First-principles data

Calculations on the (110) face of Hf3Si [Pm-3m, no. 221] (HfSi-terminated, with 2 Hf beneath and, on the other side, terminated by 2 Hf, with HfSi beneath) with r²SCAN yield an average surface formation energy of 2.00 J m-2 and a mean direction-averaged surface stress (tensile positive) of 2.5 N/m. Calculations on TiCoNiSi [F-43m] with r²SCAN yield a cell volume per atom of 12 A^3/atom. With HSE06, we obtain for Y4ZnN3 [P63/mmc] a max abs(m) in Zn atomic spheres of 0.12 μ_B. With r²SCAN, we obtain for luzonite-type InGa3P4 [P-43m] (remark: signs depend on the cell's orientation) an electronic term of the EO tensor element r41 of -2.18 pm/V. Calculations on holes in byströmite (magnesium antimonate) with r2SCAN+SOC yield a thermopower at 900 K for a doping level of 1e+18 cm⁻³ of 700 μV K⁻¹, a thermopower at 900 K for a doping level of 1e+19 cm⁻³ of 502 μV K⁻¹, a thermopower at 900 K for a doping level of 1e+20 cm⁻³ of 306 μV K⁻¹ and a thermopower at 900 K for a doping level of 1e+21 cm⁻³ of 134 μV K⁻¹. With r²SCAN, we obtain for CaB3O4(OH)3·H2O [P21/c, no. 14] an E_hull of 3 meV/atom, a cohesive energy per atom of 5.31 eV atom⁻¹ and a crystal density of 2.45 g/cm^3. In experiments on it, the density is 2.42 g/cm³ (colemanite, monoclinic). Calculations on silver(I) phosphate (Ag3PO4) [P-3m1, no. 164] with r²SCAN yield a K_0 of 80 GPa. Calculations on SrCuGe [P4/nmm] with r²SCAN yield an a-axis lattice constant of 4.370 angstrom and a lattice parameter c of 7.051 angstrom. Calculations on the (H_i–V_Hf) defect complex in hafnium zirconate (HfZrO4) [Pc, no. 7] (chemically ordered alloy) with PBE0 (remark: the host may rearrange around v_Hf–H_i(+1); the host may rearrange around v_Hf–H_i(0)) yield a transition level ε(+/0) measured from the VBM of 1.75 eV. With r²SCAN, we obtain for pseudowollastonite-type BaGeO3 [C2/c] (at 300 K) a median mean free path of heat-carrying phonons of 39 nm, a median group velocity of heat-carrying phonons of 2.3 km/s and a median τ_ph (heat carriers) of 12 ps. Calculations on S on O's site in theta-Al2O3 [C2/m] (site 4i at 0.16 0 0.61, in the growth that favours it most) with r2SCAN with HSE06 band edges (remark: further charges may be stable) yield a defect formation energy ΔH_D,q (q = +4, E_F = E_V) of -2.25 eV, a defect formation energy ΔH_D,q (q = +3, E_F = E_V) of -1.42 eV, a defect formation energy ΔH_D,q (q = +2, E_F = E_V) of -0.93 eV, a defect formation energy ΔH_D,q (q = +1, E_F = E_V) of 0.22 eV and a defect formation energy ΔH_D,q (q = 0, E_F = E_V) of 1.57 eV. Calculations on Ba3Li4Sn8 [C2/m, no. 12] with HSE06+SOC yield a thermopower S at 300 K (undoped, direction of third-highest electrical conductivity) of -11 μV K⁻¹, a thermopower S at 600 K (undoped, direction of third-highest electrical conductivity) of -4 μV K⁻¹ and a thermopower S at 900 K (undoped, direction of third-highest electrical conductivity) of 12 μV K⁻¹. Calculations on Al2AgAuO4 [P-6m2] with r²SCAN (remark: doubtful) yield an average distance from the Au site to its 2 nearest neighbors of 2.117 angstrom. With r2SCAN with HSE06 band edges, we obtain for Sr on Ag's site in Ag2BeSiS4 [I-4] (site 2c at 0 0.5 0.25) a transition level ε(+/−) measured from the VBM of 2.96 eV and a transition level ε(+/−) measured down from the CBM of 0.42 eV. Calculations on Sc2SnC [R-3m] with r²SCAN yield a hyperbolic spectral bandwidth Δ(ħω) of 0.42 eV and an interband ε_2 averaged over 800–2500 nm of 11. With DD-RSH-CAM, we obtain for Ge_Lu in Ge4Lu6O17 [P2/c, no. 13] (on the 4g position, fractional coordinates 0.33, 0.41, 0.69) (remark: further charges may be stable) a transition level ε(+/−) measured from the VBM of 4.87 eV and a transition level ε(+/−) measured down from the CBM of 2.29 eV. Calculations on ThH2Br2 [R-3m] with HSE06 yield a theoretical min. direct gap of 3.88 eV, a theoretical band gap with SOC of 3.54 eV and a theoretical spin-orbit-corrected direct band-gap energy of 3.71 eV. Calculations on the (0001) face of EuGeZn [P63/mmc, no. 194] (Eu-terminated, with ZnGe beneath) with r²SCAN yield a vacuum work function of 2.8 eV. With r²SCAN, we obtain for AgCa2 [Pnma, no. 62] a density of states at the Fermi level of 0.69 per eV per atom. Calculations on AgCu7 [Pmmm, no. 47] with r²SCAN yield a modulus of rigidity of 46 GPa and a modulus of elasticity in tension of 125 GPa. With r2SCAN+U, we obtain for C2Co3O10Se2 [C2/m, no. 12] a net spin moment of 0.0 μB per atom. With r2SCAN with HSE06 band edges, we obtain for interstitial H in Ba5SrO6 [C2/m] (in the growth that favours it most) a defect formation energy ΔH_D,q (q = +1, E_F = E_V) of -1.27 eV and a defect formation energy ΔH_D,q (q = -1, E_F = E_V) of 4.23 eV. Calculations on As2KO6Rb [C2/c, no. 15] with r²SCAN yield an average net Bader charge per Rb atom of 0.89 e, an average net Bader charge per K atom of 0.89 e, an average net Bader charge per As atom of 2.77 e and an average net Bader charge per O atom of -1.22 e. With MVS, we obtain for Ca5P8 [C2/m, no. 12] ((001) plane strained biaxially by -1%) a directional harmonic mean hole mass ⟨1/m_h*⟩⁻¹ of 0.630 m0. With an optimally tuned hybrid (PBE-based, with a spin-orbit correction), we obtain for CuSc5S8 [F-43m] a min. direct gap minus E_g (optimally tuned hybrid DFT) of 0.00 eV. With r²SCAN, we obtain for BeCe2Ir3 [R-3m, no. 166] a colour parameter L* of 81, a CIE 1976 a* coordinate of 1, a b* coordinate in CIELAB colour space of 1 and a C* of 2. Calculations on CaGaI3 [C2/m, no. 12] with r2SCAN+rVV10 yield a magnitude of C_Q(Ga) of 4.15 MHz and a highest-frequency Ga NQR line of 2.13 MHz. Calculations on AuCl6HgRb2 [C2/m, no. 12] with r2SCAN+rVV10 yield a net spin moment of 0.0 μB per atom. With r2SCANh, we obtain for BeLiSb [P63mc, no. 186] a theoretical bandgap of 1.5 eV. Calculations on Mg2O7SrTi2 [Imm2, no. 44] with r2SCAN+D3(BJ) (remark: doubtful: it includes the strain energy of another functional's geometry) yield a formation energy of -3.3 eV atom⁻¹. Calculations on a GaP (110)/AlAs (110) stack with HSE06 (remark: this method missed its lab check) yield an electron barrier from AlAs into GaP of 0.17 eV. Calculations on Ba6OPd3 [Cmc21, no. 36] with r²SCAN yield a formation energy of -0.9 eV atom⁻¹.